Simulation summary

tungsten ruthenium boride (WRu2B5) (space group P-3m1) by r2SCAN -> cell volume V (16 atoms) 150.7 Å³
rubidium gold sulfide (RbAu3S2) (space group P-3m1) by SevenNet-0 (machine-learned potential) -> cell volume V 185.3 Å³, number of atoms in the cell 6
TmMg5Tl3 (space group Fmm2) by r2SCAN -> cell volume V 861.1 Å³, number of atoms in the cell 36
copper mercury tin selenide (Cu2Hg2SnSe5) (space group C2) by r2SCAN+rVV10 -> cell volume V 1006 Å³, number of formula units Z 4
CHfN8Si4 (space group Pm) by GFN1-xTB (tight binding) -> cell volume V (Z = 1) 154.4 Å³
Sr-Mg-Zr-Pt compound SrMgZrPt2 (space group I-4m2) by PET-OMat-S (machine-learned potential) -> cell volume V (Z = 2) 229.6 Å³
C54 titanium digermanide by LDA -> cell volume V 363.4 Å³, number of atoms in the cell 24
C2H3P (space group Cmc21) by HSE06+D3 -> cell volume V 344.8 Å³, number of atoms in the cell 24, volume per atom 14.37 Å³
Hf-Ta-Rh compound Hf3TaRh4 (space group Cm) by r2SCAN -> cell volume V (Z = 2) 274.5 Å³
gallium aluminum phosphide (GaAlP2) (space group P-4m2) by SevenNet-l3i5 (machine-learned potential) -> cell volume V 83.29 Å³, number of atoms in the cell 4, volume per atom 20.82 Å³
scandium gallium nitride (Sc3Ga2N5) (space group C2/m) by r2SCAN -> cell volume V (20 atoms) 212.5 Å³
Zr-Pt-Ni compound Zr2PtNi (space group Pmn21) by HSE06 -> cell volume V 142.6 Å³, number of formula units Z 2
Zn-Cd compound ZnCd2 (space group Fm-3m) by AM05 -> cell volume V 255.3 Å³, number of formula units Z 4, volume per atom 21.27 Å³
C8H10N2O6 (space group P1) by rVV10 -> cell volume V 235.1 Å³, number of formula units Z 1, volume per atom 9.044 Å³
tungsten silicide (WSi) (space group P-6m2) by PBEsol -> cell volume V (2 atoms) 29.37 Å³
actinium beryllium aluminum sulfide (Ac3BeAlS7) (space group P63) by r2SCAN -> cell volume V (24 atoms) 581.3 Å³
Ta-Pd-Ir compound Ta3PdIr2 (space group P4/mmm) by r2SCAN -> cell volume V 95.61 Å³, number of formula units Z 1, volume per atom 15.94 Å³
Cs3Au3SbAs (space group P21/m) by r2SCAN+rVV10 -> cell volume V (16 atoms) 546.1 Å³
Ru-Al compound RuAl3 (space group Pm-3n) by SOGGA11 -> cell volume V 118.4 Å³, number of formula units Z 2
GeInN2Ti4 (space group P-6m2) by r2SCAN -> cell volume V (8 atoms) 108.2 Å³
Fr4S5Sb2 (space group Cm) by r2SCAN+rVV10 -> cell volume V 889.7 Å³, number of atoms in the cell 22
Se5Te3Zn8 (space group Cm) by HSE06+D3 -> cell volume V 808.4 Å³, number of formula units Z 2
manganese ruthenium oxide (MnRuO4) (space group I41md) by r2SCAN+U -> cell volume V (24 atoms) 241.2 Å³
cadmium zinc oxide (CdZnO2) (space group R3m) by PET-OMat-S (machine-learned potential) -> cell volume V (hexagonal axes, 12 atoms) 175.2 Å³